Simulation summary

zinc-blende MgSe in F-43m (+3% biaxial strain in the (001) plane, other dimensions held) was studied in mTASK, where its onset energy of strong light absorption (abs. coeff. 10/μm) equals 6.472 eV, its optical reflectance for 589 nm light equals 8.366 %, its index of refraction at 589 nm equals 1.814, its imaginary part of the refractive index at 589 nm equals 0.000, its index of refraction at 193 nm equals 2.417 and its imaginary part of the refractive index at 193 nm equals 0.146. Experimentally, unstrained MgSe (phase not stated) has a refractive index of 2.42 (at 589 nm).